Compound; Space group; Case; experiment; Functional; Remark; Result
Ca₂Si₅N₈; Cc; -; -; r2SCAN meta-GGA; -; "pressure shift rate of the highest-frequency vibrational mode 6.0 cm-1/GPa; mode Grüneisen parameter of the highest-frequency phonon 0.95; lowest Grüneisen parameter among modes from 50 cm-1 upward -3.1; bulk modulus of elasticity 174 GPa"
BaCdZnBi₂; Cmc2₁; -; -; DFT (PBEsol); -; volume per atom 31 Å³/atom
Ge₂W₉O₂₇; Cm; -; -; r²SCAN+U; -; volume per atom 14 Å³/atom
interface of In₀.₁₈₇₅Al₀.₃₇₅Ga₀.₄₃₇₅N with InGaN (In content 6.25%), strained to GaN (0001); -; -; -; HSE06 with spin–orbit coupling; this method failed a lab check: barrier for holes; Ev(first layer) - Ev(second layer) -0.155 eV
Co₂FeAl(110) grown on La₂Hf₂O₇(110); -; -; -; r²SCAN+rVV10; this method failed a lab check: work of separation; W_sep 0.90 J m-2
stannite-type Cu₂ZnSiS₄; -; Al on the Zn site; -; DD-RSH-CAM; -; "(0/+1) charge transition level above the VBM 2.75 eV; (0/+1) charge transition level below the CBM 0.42 eV; (−1/0) charge transition level above the VBM 3.15 eV; (−1/0) charge transition level below the CBM 0.03 eV"
Pd₄Sn₃Ge; Pm; -; -; r2SCAN meta-GGA; -; "CIE 1976 lightness 82; CIELAB a* (+ red, − green) 0.00; CIE 1976 b* coordinate 1; CIE 1976 a,b chroma 1"
H2GaCl5; P1; -; -; rVV10; -; computed smallest valence-to-conduction band gap at the same k-point 3.752 eV
MgCr2O4; Cmcm; (131) surface, ending in half a plane of O over half a plane of MgO, half a plane of Cr2O, half a plane of MgO, half a plane of O and O, from the bulk band edges; -; r²SCAN+U; -; surface EA 1.8 eV
HoSCl; Pmmn; -; -; rev-vdW-DF2; -; longest S bond length in the first coordination shell 2.738 Å
BaCuSF; P4/nmm; -; -; r2SCAN meta-GGA; -; "one-dimensional rms displacement of Ba atoms at 298 K 0.092 Å; one-dimensional rms displacement of Cu atoms at 298 K 0.157 Å; one-dimensional rms displacement of S atoms at 298 K 0.103 Å; one-dimensional rms displacement of F atoms at 298 K 0.107 Å"
WSeS; P3̄m1; mobile holes (h⁺); -; r²SCAN with spin–orbit coupling; The undoped crystal's own electrons and holes change the coefficient by 10 μV/K or more up to 10¹⁸ per cm³ at 600 K and up to 10¹⁹ at 900 K, and the second set's often at heavier doping and lower temperature too. Those values hang on the gap, and on giving electrons and holes the same relaxation time. r2SCAN usually makes a gap too narrow. HSE06 gives these bands a gap of 0.96 eV; "300 K Seebeck coefficient when doped to 1e+18 carriers per cubic centimeter 489 uV/K; 300 K Seebeck coefficient when doped to 1e+19 carriers per cubic centimeter 292 uV/K; 300 K Seebeck coefficient when doped to 1e+20 carriers per cubic centimeter 115 uV/K; 300 K Seebeck coefficient when doped to 1e+21 carriers per cubic centimeter 26 uV/K"
BaPr₂PdO₅; P4/mbm; 300 K; -; r2SCAN meta-GGA; -; "lattice thermal conductivity κL of an individual 100 nm crystallite along the a axis 2.3 W m-1 K-1; lattice thermal conductivity along the b axis within a single 100 nm grain 2.3 W m-1 K-1; single-grain lattice thermal conductivity κl (c axis, 100 nm grain) 2.3 W m-1 K-1"
CrO₃; C2/c; -; CrO3 (Ama2): density 2.8 g/cm³; r²SCAN+rVV10; -; "modulus of rigidity 9.0 GPa; Young's modulus 23.6 GPa; Poisson's ratio ν 0.31; ρ_calc 2.92 g/cm3; inverse volume compressibility 14.9 GPa; universal anisotropy index (5G_V/GR + KV/KR − 6) 13"
NaLa₂Th₃; P3̄m1; face: (0 0 1); -; r2SCAN meta-GGA; -; "weighted surface energy γ̄ (Wulff shape) 0.64 J m-2; Wulff area ratio A_{hkl}/A_total for the dominant form 46 %; Wulff shape flatness 2.03; elongation of the equilibrium crystal habit 1; Wulff shape sphericity Ψ 0.83; formation energy at a particle size of 5 nm 0.230 eV per atom"
SrCrF₆; C2/m; -; -; r²SCAN+U; -; "convex hull distance ΔE_hull 0.0 meV per atom; ρ_calc 4.21 g/cm3"